Computed values

compound & space group & system & functional & result \\
\hline
(112) Cu6 O8 Ta1 surface & I422 & - & r²SCAN & surface ionization energy 5.57 eV \\
Ca1 Na2 Se4 Zn2 & C2/m & - & r²SCAN+rVV10 & energy of formation -1.26 eV/atom \\
Bi2 Mg1 O6 Zr1 & R3 & absolute temperature 300 K & r²SCAN & lattice thermal conductivity (a) 2.5 W/(m K); lattice thermal conductivity (b) 2.5 W/(m K); lattice thermal conductivity (c) 2.5 W/(m K) \\
Cu3 Se1 Ta1 Te3 & R3m & - & HSE06 & calculated band gap 1.69 eV \\
Ni1 Ru1 Sc1 Si2 & I-4m2 & - & r²SCAN & permittivity at 633 nm (ε1) -5.9; permittivity at 633 nm (ε2) 18 \\
Al1 As2 In2 Sb1 & P-3m1 & -0.5% equibiaxial strain in (0001) & r²SCAN & density of states within about 0.2 eV of the Fermi level 0.403 states/eV per atom; energy relative to the unstrained cell 0.405 meV/atom; mean in-plane stress, positive in tension -0.563 GPa \\
Au2 Mo3 V3 & R32 & - & r²SCAN-L & spin polarisation near the Fermi level -2.45 %; largest spin moment on one atom 0.741 μB \\
C2/m tantalum ditelluride (20-1)/F-43m zinc sulfide (100) interface & - & - & r²SCAN+rVV10 & shortest distance across 2.87 Å; interface dipole -0.457 eV \\
TaSiSe & P4/nmm & - & r²SCAN+rVV10 & mean Bader basin volume (Ta) 14.3 Å³; mean Bader basin volume (Si) 14.4 Å³; mean Bader basin volume (Se) 26.5 Å³ \\
N1 Ni8 & Fm-3m & - & r²SCAN & elastic constant (C11) 294 GPa; elastic constant (C12) 184 GPa; elastic constant (C44) 79.0 GPa \\
Ga1 Ni1 Ru1 Zn1 & Pmmm & - & r²SCAN & electrons per atom (filled shells, Ga 4s) 1.2; band centre from the Fermi level (filled shells, Ga 4s) -7.39 eV; electrons per atom (filled shells, Ga 4p) 2.4; band centre from the Fermi level (filled shells, Ga 4p) -4.08 eV \\
wurtzite indium phosphide & P63mc & native indium interstitial (In_i) & r²SCAN+rVV10 with HSE06 band edges & zero phonon line (electron capture at charge +2) 1.23 eV; relaxation energy (electron capture at charge +2) 0.12 eV; mean phonon energy (electron capture at charge +2) 31 meV; lower bound on the Huang Rhys factor (electron capture at charge +2) 4.0; classical barrier to nonradiative capture (electron capture at charge +2) 2.45 eV; emission peak if radiative (electron capture at charge +2) 1.10 eV \\
Ga2SiTe & I-42d & at 600 K & r²SCAN+rVV10 & frequency below which heat is carried in 100 nm grains (50%) 55 cm-1; frequency below which heat is carried in 100 nm grains (90%) 120 cm-1 \\
Ag1 As1 O6 V1 & C2/c & - & r²SCAN & elastic constant (C44) 32.6 GPa; elastic constant (C55) 36.3 GPa; elastic constant (C66) 65.6 GPa; elastic constant (C15) 17.0 GPa; elastic constant (C25) 2.6 GPa; elastic constant (C35) 18.1 GPa \\
ordered Hf0.25Zr0.75S2 & R-3m & - & r²SCAN+rVV10 & elastic constant (C11) 142 GPa; elastic constant (C12) 28.6 GPa; elastic constant (C13) 9.6 GPa; elastic constant (C33) 32.1 GPa; elastic constant (C44) 4.1 GPa; elastic constant (C14) 1.1 GPa \\
(221) L12 MnNi3 surface & - & - & r²SCAN & surface energy 2.42 J/m2 \\